First-principles data

compound; symmetry; functional; magnetic moment [μB/formula unit]
AgSn3SbTe5; R3m; r²SCAN+rVV10; 0.00
V5C4; C2/m; r2SCAN; 0.00